When Mo2Sr3O7 [No. 15] is calculated with r2SCAN+U, the magnetic moment per formula unit is 0.00 μB.
We ran HSE on BiB2AsO6 [No. 4] and found that its magnetic moment per formula unit is 0.00 μB.
We ran r²SCAN on Bi2YLiNaCs [No. 59] and found that its magnetic moment per formula unit is 0.00 μB.
When CrF3·H2O [Cmcm] is calculated with GGA-PBE, the magnetic moment per formula unit is 3.00 μB.
We ran r²SCAN on Ga6FeMo [No. 92] and found that its magnetic moment per formula unit is 0.00 μB.
We ran r²SCAN on Cs4N9Br [No. 127] and found that its magnetic moment per formula unit is 0.00 μB.
When Mg3Ru2In5 [P1] is calculated with r²SCAN, the magnetic moment per formula unit is 0.00 μB.
When Pt3Se4 [No. 12] is calculated with r2SCAN+D4, the magnetic moment per formula unit is 0.00 μB.
When NbSe2Cl2 [No. 12] is calculated with r2SCAN+rVV10, the magnetic moment per formula unit is 0.00 μB.
We ran GGA-PBE on TiCsBr3 [No. 194] (remark: other calculations of this phase find no net moment) and found that its magnetic moment per formula unit is 1.17 μB.
When HfAg2I2Cl4 [No. 2] is calculated with r2SCAN+rVV10, the magnetic moment per formula unit is 0.00 μB.
We ran GGA-PBEsol on TiNbO4 [I-4m2] and found that its magnetic moment per formula unit is 0.55 μB.